r2SCAN meta-GGA run on Ir2 Mg6 Pd1 (P-3m1, No. 164), Ir and Pd on each other's sites, charge: 0 finished: energy cost of swapping two nearby atoms = 0.45 eV